At the r²SCAN level, Co4Rh (P21/m, #11) shows a unit cell volume (10 atoms) of 114.4 Å³.